DFT results

r²SCAN+rVV10 gives KNaAl2Te4 [I422] a formation energy from the elements of -0.88 eV per atom.
r²SCAN+rVV10 predicts that CdTl3Bi [I4mm, no. 107] has a formation energy from the elements of 0.03 eV per atom.
r²SCAN+rVV10 predicts that KHCl2 [R-3m] has a formation energy from the elements of -1.44 eV per atom.
r²SCAN+D4 predicts that bismuth chloride (BiCl3) [Cmc21, no. 36] has a formation energy from the elements of -1.21 eV per atom. Measurements on BiCl3 (phase not stated) find a formation enthalpy of -379.1 kJ/mol (298 K).
PET-MAD-S 1.6 (machine-learned potential) gives W7Ta [P-4m2, no. 115] a formation energy from the elements of 0.07 eV per atom.
r²SCAN predicts that Rh2GaBi [P63/mmc] has a formation energy from the elements of -0.35 eV per atom.
r²SCAN predicts that BaCrIr5P2 [P4/mmm] has a formation energy from the elements of -0.64 eV per atom.
r²SCAN gives LuCoAl [Pnma, no. 62] a formation energy from the elements of -0.40 eV per atom.
r²SCAN+rVV10 gives RbReO2Cl4 [C2, no. 5] (NSP calculation) a formation energy from the elements of -1.46 eV per atom.
HSE06 gives NaGaH3 [C2/m, no. 12] a formation energy from the elements of -0.15 eV per atom.
r²SCAN gives CuBr [Fddd] a formation energy from the elements of -0.30 eV per atom. In the lab, CuBr (F-43m) shows a formation enthalpy of -104.6 kJ/mol, or -0.5421 eV/atom (298 K).
r²SCAN gives NaCdIn2Sn [P4/nmm, no. 129] a formation energy from the elements of -0.14 eV per atom.
PET-OMAD-S (machine-learned potential) gives RbLuTe2 [R-3m, no. 166] a formation energy from the elements of -1.16 eV per atom.
PBE predicts that RbEuGdS3 [P3m1, no. 156] has a formation energy from the elements of -1.94 eV per atom.
r²SCAN+rVV10 gives Cs2SrCdBr6 [R-3m] a formation energy from the elements of -1.86 eV per atom.
r²SCAN gives NbMoGe4 [P4/mmm] a formation energy from the elements of -0.17 eV per atom.
r²SCAN predicts that GdPtSi [Pnma, no. 62] has a formation energy from the elements of -1.21 eV per atom.
r²SCAN+D4 predicts that Lu(OH)Br2 [P-1, no. 2] has a formation energy from the elements of -2.11 eV per atom.
r²SCAN+rVV10 predicts that Na4CrSe2Br3 [P63/mmc, no. 194] has a formation energy from the elements of -1.48 eV per atom.
r²SCAN+U gives BaCrTeO6 [C2] a formation energy from the elements of -2.08 eV per atom.
r²SCAN+rVV10 predicts that RbAgHfTe3 [Cmcm, no. 63] has a formation energy from the elements of -0.87 eV per atom.
r²SCAN+rVV10 predicts that CsSmSe2 [R-3m, no. 166] has a formation energy from the elements of -2.03 eV per atom.
PET-OMat-S (machine-learned potential) gives Ca2BeN2 [I4/mmm] a formation energy from the elements of -1.03 eV per atom.
PBEsol gives TiReTc [P-3m1] a formation energy from the elements of -0.39 eV per atom.
r²SCAN gives potassium hexafluoroantimonate (KSbF6) [Fm-3m, no. 225] a formation energy from the elements of -2.76 eV per atom.
r²SCAN+rVV10 predicts that 4H-PbI2 [P63mc] has a formation energy from the elements of -0.73 eV per atom. In experiments on PbI2 (trigonal, P-3m1), the formation enthalpy is -175.5 kJ/mol, or -0.6063 eV/atom (298 K).
r²SCAN+U gives HgCrSiF6 [P4/m, no. 83] a formation energy from the elements of -2.72 eV per atom.
r²SCAN predicts that HfSnTiN3 [I4mm, no. 107] has a formation energy from the elements of -0.90 eV per atom.
PBE predicts that BaCaTiO4 [P21/m, no. 11] has a formation energy from the elements of -3.01 eV per atom.
r²SCAN predicts that KNa2B3O6 [P1, no. 1] has a formation energy from the elements of -2.42 eV per atom.
r²SCAN+D4 predicts that AuSbS [Pca21, no. 29] has a formation energy from the elements of -0.14 eV per atom.
r²SCAN+U predicts that CdMnO2 [P4/mmm, no. 123] has a formation energy from the elements of -1.60 eV per atom.